Computed values

r2SCAN with HSE06 band edges gives Ti on Ta's site in Li4TaNb3O12 in R3 a (+3/+2) CTL above the VBM of 1.02 eV and a (+3/+2) CTL below the CBM of 4.01 eV.
DFT-HSE06 predicts that Si vacancy in Sr3SiO in Pnma (remark: further charges may be stable) has a (+2/+1) CTL above the VBM of 0.68 eV, a (+2/+1) CTL below the CBM of 0.02 eV, a (+1/0) CTL above the VBM of 0.70 eV and a (+1/0) CTL below the CBM of 0.00 eV.
DFT-HSE06 gives interstitial H in SrCa2BiN in P4/mmm a (+1/0) CTL above the VBM of 0.83 eV and a (+1/0) CTL below the CBM of 0.00 eV.
r2SCAN with HSE06 band edges gives S on N's site in BaHfN2 in P4/nmm (site 2c at 0.25 0.25 0.68) (remark: further charges may be stable) a (+1/0) CTL above the VBM of 2.28 eV and a (+1/0) CTL below the CBM of 0.01 eV.
DFT-HSE06 gives a substitutional F impurity at the Se site (F_Se) in AgCu2NbSe4 in P-42m a (+1/0) CTL above the VBM of 1.25 eV and a (+1/0) CTL below the CBM of 0.77 eV.
DFT-HSE06 predicts that a substitutional Sb impurity at the Mo site (Sb_Mo) in molybdenum trioxide-II has a (0/−1) CTL above the VBM of 2.28 eV and a (0/−1) CTL below the CBM of 1.26 eV.
PBE0 gives N on O's site next to interstitial H in alpha-quartz SiO2 in P3221 (remark: N_O–H_i(-2) is lower with its parts further apart) a (0/−2) CTL above the VBM of 7.84 eV.
r2SCAN+rVV10 with HSE06 band edges predicts that a missing Mg atom (V_Mg) in Mg4TeSe3 in R3m (3a position with (x, y, z) = (0, 0, 0)) (remark: further charges may be stable) has a (−1/−2) CTL above the VBM of 1.96 eV and a (−1/−2) CTL below the CBM of 0.50 eV.
r2SCAN with HSE06 band edges gives a native O interstitial (O_i) in Cd2(SO4)(OH)2 in C2/c a (+1/0) CTL above the VBM of 1.25 eV, a (+1/0) CTL below the CBM of 3.32 eV, a (0/−2) CTL above the VBM of 3.15 eV and a (0/−2) CTL below the CBM of 1.42 eV.
r2SCAN+rVV10 with HSE06 band edges predicts that a substitutional N impurity at the Se site (N_Se) in SbAs3Se6 in P21/m (site multiplicity 2, Wyckoff letter e, coordinates 0.6 0.25 0.44) has a (0/−1) CTL above the VBM of 0.00 eV and a (0/−1) CTL below the CBM of 0.94 eV.
DD-RSH-CAM predicts that a substitutional Mg impurity at the Ga site (Mg_Ga) in GaAl2P3 in Cc has a (0/−1) CTL above the VBM of 0.08 eV and a (0/−1) CTL below the CBM of 2.36 eV.
r2SCAN with HSE06 band edges gives Ge on P's site in RuAsP in Pmn21 a (0/−1) CTL above the VBM of 0.01 eV and a (0/−1) CTL below the CBM of 0.99 eV.
DFT-r2SCAN predicts that a Mg–Si defect pair (Mg_Ga–Si_Ga) in β-gallium oxide in C2/m has a (+1/0) CTL above the VBM of -0.08 eV.
r2SCAN with HSE06 band edges gives a substitutional C impurity at the O site (C_O) in samarium oxyfluoride in R-3m (remark: further charges may be stable; 4f levels left out) a (+4/+2) CTL above the VBM of 2.46 eV, a (+4/+2) CTL below the CBM of 3.78 eV, a (+2/0) CTL above the VBM of 3.07 eV, a (+2/0) CTL below the CBM of 3.17 eV, a (0/−1) CTL above the VBM of 3.33 eV and a (0/−1) CTL below the CBM of 2.91 eV.
DFT-HSE06 gives a H interstitial defect (H_i) in LaBi3Se6 in P21/m a (+1/−1) CTL above the VBM of 1.15 eV and a (+1/−1) CTL below the CBM of 0.42 eV.
DFT-HSE06 predicts that a substitutional Mg impurity at the Al site (Mg_Al) in CaAl2Te4 in P4/nbm (Wyck. 2d, x/a = 0.75, y/b = 0.25, z/c = 0.5) (remark: further charges may be stable) has a (0/−1) CTL above the VBM of 0.04 eV and a (0/−1) CTL below the CBM of 1.93 eV.
DD-RSH-CAM predicts that an iron-for-neodymium substitution in tetragonal ClNdO in No. 129 (remark: further charges may be stable; 4f levels left out) has a (+1/−1) CTL above the VBM of 2.31 eV and a (+1/−1) CTL below the CBM of 4.93 eV.
DFT-HSE06 predicts that a substitutional C impurity at the P site (C_P) in ZnIn2SnP4 in I-42m has a (0/−1) CTL above the VBM of 0.03 eV and a (0/−1) CTL below the CBM of 1.42 eV.
r2SCAN with HSE06 band edges gives a substitutional K impurity at the Y site (K_Y) in bixbyite yttrium oxide (8a position with (x, y, z) = (0, 0, 0)) (remark: further charges may be stable) a (−1/−2) CTL above the VBM of 1.50 eV and a (−1/−2) CTL below the CBM of 4.15 eV.
DFT-r2SCAN gives a missing Ca atom (V_Ca) in fluorite calcium fluoride (remark: the host may rearrange around v_Ca(0)) a (0/−1) CTL above the VBM of 0.42 eV.
DFT-HSE06 predicts that B on Be's site next to a vacancy of Be in wurtzite BeO in P63mc (remark: some electrons of B_Be–v_Be(-5) may be the host's own; B_Be–v_Be(-5) may not be converged) has a (−3/−5) CTL above the VBM of 9.28 eV and a (−3/−5) CTL below the CBM of 0.30 eV.
DFT-HSE06 gives interstitial C in amorphous ZrO2 (mean over sites) (remark: this method failed its lab check; a learned potential made the glass) a (−2/−4) CTL above the VBM of 4.05 eV, a (−2/−4) CTL below the CBM of 1.16 eV, a (+2/−1) CTL above the VBM of 3.72 eV, a (+2/−1) CTL below the CBM of 1.49 eV, a (+2/−2) CTL above the VBM of 3.68 eV and a (+2/−2) CTL below the CBM of 1.53 eV.
r2SCAN with HSE06 band edges predicts that a missing Te atom (V_Te) in SrCuTeF in P4/nmm (remark: further charges may be stable) has a (+2/0) CTL above the VBM of 0.34 eV, a (+2/0) CTL below the CBM of 2.20 eV, a (0/−1) CTL above the VBM of 1.82 eV, a (0/−1) CTL below the CBM of 0.72 eV, a (−1/−2) CTL above the VBM of 1.97 eV and a (−1/−2) CTL below the CBM of 0.58 eV.
r2SCAN+rVV10 with HSE06 band edges predicts that a substitutional Li impurity at the Cd site (Li_Cd) in HgCd2SeS2 in Cmc21 (remark: further charges may be stable) has a (+1/−1) CTL above the VBM of 0.05 eV and a (+1/−1) CTL below the CBM of 1.34 eV.